DFT results

According to GGA-PBE, hexagonal EuSiZn [P6_3/mmc] has a net moment per formula unit of 7.0 μB.

According to r2SCAN meta-GGA, SrPt3Si2 [P6/mmm] has a total magnetic moment of 0.00 μB per formula unit.